Within r²SCAN, Ga2Zn3Ni4 (C2/m, monoclinic) is found to have an avg. Bader charge (Ni) of -0.29 e, an avg. Bader charge (Zn) of 0.21 e and an avg. Bader charge (Ga) of 0.27 e.
C12H9I2N3Pb (Cc, monoclinic) was studied in r²SCAN+rVV10, where its avg. Bader charge (Pb) equals 1.13 e, its avg. Bader charge (C) equals 0.22 e, its avg. Bader charge (N) equals -1.33 e, its avg. Bader charge (H) equals 0.16 e and its avg. Bader charge (I) equals -0.60 e.
Within r²SCAN, CaSn2Ge (P4/mmm) is found to have an avg. Bader charge (Ca) of 1.32 e, an avg. Bader charge (Sn) of -0.35 e and an avg. Bader charge (Ge) of -0.62 e.
Within r²SCAN, γ-In4Ag9 is found to have an avg. Bader charge (Ag) of -0.18 e and an avg. Bader charge (In) of 0.40 e.
Ag3AuZn2 (C2/m) was studied in r²SCAN, where its avg. Bader charge (Ag) equals -0.05 e, its avg. Bader charge (Au) equals -0.57 e and its avg. Bader charge (Zn) equals 0.35 e.
Ni2TiY (P4/mmm, tetragonal) was studied in r²SCAN, where its avg. Bader charge (Y) equals 1.41 e, its avg. Bader charge (Ti) equals 1.36 e and its avg. Bader charge (Ni) equals -1.39 e.
ZnH2Cl2 (P42/mmc, tetragonal) was studied in r²SCAN+rVV10, where its avg. Bader charge (Zn) equals 1.18 e, its avg. Bader charge (H) equals 0.00 e and its avg. Bader charge (Cl) equals -0.59 e.
Within r²SCAN, YGeSi (Cmcm, orthorhombic) is found to have an avg. Bader charge (Y) of 1.63 e, an avg. Bader charge (Ge) of -0.63 e and an avg. Bader charge (Si) of -1.00 e.
InNaSi2O6 (C2/c, monoclinic) was studied in r²SCAN, where its avg. Bader charge (Na) equals 0.89 e, its avg. Bader charge (In) equals 2.06 e, its avg. Bader charge (Si) equals 3.33 e and its avg. Bader charge (O) equals -1.60 e.
Ti4Ir2O (Fd-3m) was studied in r²SCAN, where its avg. Bader charge (Ti) equals 1.48 e, its avg. Bader charge (Ir) equals -2.23 e and its avg. Bader charge (O) equals -1.44 e.
GaInCu2Te4 (I-4, tetragonal) was studied in r²SCAN+rVV10, where its avg. Bader charge (Cu) equals 0.21 e, its avg. Bader charge (In) equals 0.79 e, its avg. Bader charge (Ga) equals 0.68 e and its avg. Bader charge (Te) equals -0.47 e.
Ni4As3Se5 (R3) was studied in r²SCAN, where its avg. Bader charge (Ni) equals 0.37 e, its avg. Bader charge (As) equals 0.09 e and its avg. Bader charge (Se) equals -0.35 e.
Within r²SCAN+rVV10, ZnPbNaCl5 (C2/c, monoclinic) is found to have an avg. Bader charge (Na) of 0.88 e, an avg. Bader charge (Pb) of 1.39 e, an avg. Bader charge (Zn) of 1.18 e and an avg. Bader charge (Cl) of -0.69 e.
Within r²SCAN, Ir2CoSc3 (P-3m1, trigonal) is found to have an avg. Bader charge (Sc) of 1.57 e, an avg. Bader charge (Co) of -0.75 e and an avg. Bader charge (Ir) of -1.98 e.
Within r²SCAN+rVV10, WP4O13 (P-1, triclinic) is found to have an avg. Bader charge (W) of 3.27 e, an avg. Bader charge (P) of 3.85 e and an avg. Bader charge (O) of -1.44 e.
Ag3GeCl2F6 (C2/m) was studied in r²SCAN, where its avg. Bader charge (Ag) equals 0.85 e, its avg. Bader charge (Ge) equals 2.79 e, its avg. Bader charge (Cl) equals -0.45 e and its avg. Bader charge (F) equals -0.74 e.
PdCa2Sb (P21/m, monoclinic) was studied in r²SCAN+rVV10, where its avg. Bader charge (Ca) equals 1.37 e, its avg. Bader charge (Pd) equals -1.36 e and its avg. Bader charge (Sb) equals -1.38 e.
WBr3Cl (P-1, triclinic) was studied in r²SCAN+U+rVV10, where its avg. Bader charge (W) equals 1.88 e, its avg. Bader charge (Br) equals -0.45 e and its avg. Bader charge (Cl) equals -0.55 e.
Within r²SCAN, Al4GaCu3Y2 (P-4m2, tetragonal) is found to have an avg. Bader charge (Y) of 1.66 e, an avg. Bader charge (Cu) of -2.08 e, an avg. Bader charge (Ga) of -1.43 e and an avg. Bader charge (Al) of 1.09 e.
Sn8FeLa4 (Pmm2, orthorhombic) was studied in r²SCAN, where its avg. Bader charge (La) equals 1.40 e, its avg. Bader charge (Fe) equals -0.15 e and its avg. Bader charge (Sn) equals -0.68 e.
Within r²SCAN, Al8Y (I4/mmm, tetragonal) is found to have an avg. Bader charge (Y) of 1.29 e and an avg. Bader charge (Al) of -0.16 e.
AlFe6Ti5 (Immm, orthorhombic) was studied in r²SCAN, where its avg. Bader charge (Ti) equals 1.30 e, its avg. Bader charge (Fe) equals -1.36 e and its avg. Bader charge (Al) equals 1.67 e.
Within r²SCAN, SnAu2Pd5 (I4/mmm, tetragonal) is found to have an avg. Bader charge (Pd) of -0.13 e, an avg. Bader charge (Au) of -0.12 e and an avg. Bader charge (Sn) of 0.92 e.
Within r²SCAN, SnIrBa (C2/m, monoclinic) is found to have an avg. Bader charge (Ba) of 1.26 e, an avg. Bader charge (Ir) of -1.10 e and an avg. Bader charge (Sn) of -0.16 e.
MgGaSn4 (P21/c) was studied in r²SCAN, where its avg. Bader charge (Mg) equals 1.49 e, its avg. Bader charge (Ga) equals -0.20 e and its avg. Bader charge (Sn) equals -0.32 e.
Pd4BaGe (C2/m, monoclinic) was studied in r²SCAN, where its avg. Bader charge (Ba) equals 1.29 e, its avg. Bader charge (Pd) equals -0.40 e and its avg. Bader charge (Ge) equals 0.33 e.
Ag3TeS (P-1, triclinic) was studied in r²SCAN, where its avg. Bader charge (Ag) equals 0.29 e, its avg. Bader charge (Te) equals -0.13 e and its avg. Bader charge (S) equals -0.72 e.
Within r²SCAN+rVV10, Mn2BaSb2 (I4/mmm, tetragonal) is found to have an avg. Bader charge (Ba) of 1.35 e, an avg. Bader charge (Mn) of 0.65 e and an avg. Bader charge (Sb) of -1.33 e.
Within r²SCAN, ZrGa2Sr3O8 (P-3m1, trigonal) is found to have an avg. Bader charge (Sr) of 1.63 e, an avg. Bader charge (Ga) of 1.89 e, an avg. Bader charge (Zr) of 2.64 e and an avg. Bader charge (O) of -1.41 e.
BiY2S (R-3m, rhombohedral) was studied in r²SCAN+rVV10, where its avg. Bader charge (Y) equals 1.70 e, its avg. Bader charge (Bi) equals -1.69 e and its avg. Bader charge (S) equals -1.71 e.
Within r²SCAN, AgPd6Nb (P4/mmm, tetragonal) is found to have an avg. Bader charge (Nb) of 1.58 e, an avg. Bader charge (Pd) of -0.28 e and an avg. Bader charge (Ag) of 0.10 e.
SnZn2Pd4Mg (P4/mmm, tetragonal) was studied in r²SCAN, where its avg. Bader charge (Mg) equals 1.60 e, its avg. Bader charge (Pd) equals -0.77 e, its avg. Bader charge (Zn) equals 0.39 e and its avg. Bader charge (Sn) equals 0.68 e.